## Sr2MgSn8 (P4/mmm)
r2SCAN results
real part of the dielectric constant at a wavelength of 633 nm: -24
imaginary part of the dielectric constant at a wavelength of 633 nm: 17

## Ni8ZnP2 (P-1)
r2SCAN results
real part of the dielectric constant at a wavelength of 633 nm: -4.5
imaginary part of the dielectric constant at a wavelength of 633 nm: 17

## Ni8Ge2As (C2/m)
r2SCAN results
real part of the dielectric constant at a wavelength of 633 nm: -4.6
imaginary part of the dielectric constant at a wavelength of 633 nm: 17

## Ca2Pt3Ge4 (Cmce)
r2SCAN results
real part of the dielectric constant at a wavelength of 633 nm: -4.5
imaginary part of the dielectric constant at a wavelength of 633 nm: 19

## In2Ta3Te6 (R32)
r2SCAN+rVV10 results
real part of the dielectric constant at a wavelength of 633 nm: 13
imaginary part of the dielectric constant at a wavelength of 633 nm: 11

## Mg2NiRh (P4/mmm)
r2SCAN results
real part of the dielectric constant at a wavelength of 633 nm: -9.5
imaginary part of the dielectric constant at a wavelength of 633 nm: 17

## RuInSn2 (Cmcm)
r2SCAN results
real part of the dielectric constant at a wavelength of 633 nm: 13
imaginary part of the dielectric constant at a wavelength of 633 nm: 22

## NiCu3Zn2 (C2/m)
r2SCAN results
real part of the dielectric constant at a wavelength of 633 nm: -14
imaginary part of the dielectric constant at a wavelength of 633 nm: 14

## Sr2Ga5Ge3 (P-4m2)
r2SCAN results
real part of the dielectric constant at a wavelength of 633 nm: 1.9
imaginary part of the dielectric constant at a wavelength of 633 nm: 23

## YZrP2 (P4/mmm)
r2SCAN results
real part of the dielectric constant at a wavelength of 633 nm: 4.2
imaginary part of the dielectric constant at a wavelength of 633 nm: 7.7

## Sc3InSn2 (C2/c)
r2SCAN results
real part of the dielectric constant at a wavelength of 633 nm: 2.8
imaginary part of the dielectric constant at a wavelength of 633 nm: 23

## LaPtZn3 (Cmcm)
r2SCAN results
real part of the dielectric constant at a wavelength of 633 nm: -9.3
imaginary part of the dielectric constant at a wavelength of 633 nm: 20

## La2NiPd3Sn4 (P-4m2)
r2SCAN results
real part of the dielectric constant at a wavelength of 633 nm: -4.8
imaginary part of the dielectric constant at a wavelength of 633 nm: 13

## ScRhPd2 (P4/mmm)
r2SCAN results
real part of the dielectric constant at a wavelength of 633 nm: 4.0
imaginary part of the dielectric constant at a wavelength of 633 nm: 15

## CaRh2GeSi (P4/nmm)
r2SCAN results
real part of the dielectric constant at a wavelength of 633 nm: -8.9
imaginary part of the dielectric constant at a wavelength of 633 nm: 12

## Ba2RhPd3Bi4 (P-4m2)
r2SCAN+rVV10 results
real part of the dielectric constant at a wavelength of 633 nm: -2.8
imaginary part of the dielectric constant at a wavelength of 633 nm: 8.6

## Sr2NiAgAs2 (P-6m2)
r2SCAN results
real part of the dielectric constant at a wavelength of 633 nm: 8.5
imaginary part of the dielectric constant at a wavelength of 633 nm: 6.7

## Sc3ZrPt2 (Pmc21)
r2SCAN results
real part of the dielectric constant at a wavelength of 633 nm: 2.0
imaginary part of the dielectric constant at a wavelength of 633 nm: 19

## Ti3WIr2 (Cmmm)
r2SCAN results
real part of the dielectric constant at a wavelength of 633 nm: 3.8
imaginary part of the dielectric constant at a wavelength of 633 nm: 42

## Pd3Cu2In (Cmmm)
r2SCAN results
real part of the dielectric constant at a wavelength of 633 nm: -6.8
imaginary part of the dielectric constant at a wavelength of 633 nm: 17

## Ca2MgSbN (P4/mmm)
r2SCAN results
real part of the dielectric constant at a wavelength of 633 nm: 10
imaginary part of the dielectric constant at a wavelength of 633 nm: 3.3

## Mg2Pt2Ga3 (C2/m)
r2SCAN results
real part of the dielectric constant at a wavelength of 633 nm: -3.7
imaginary part of the dielectric constant at a wavelength of 633 nm: 19

## RhAuGa4 (Imma)
r2SCAN results
real part of the dielectric constant at a wavelength of 633 nm: -11
imaginary part of the dielectric constant at a wavelength of 633 nm: 10

## Y4C2Te (R-3m)
r2SCAN+rVV10 results
real part of the dielectric constant at a wavelength of 633 nm: 8.2
imaginary part of the dielectric constant at a wavelength of 633 nm: 8.4